formula	space group	system	method	heat of solution of chlorine on the nitrogen sublattice [eV]	ΔH_sol(Cl on N site) at saturation [eV]	ΔV per Cl-for-N substitution [Å3]
orthorhombic ordered Hf0.25Ti0.75N	Cmmm	isolated Cl impurity	r²SCAN	0.93	3.49	12.0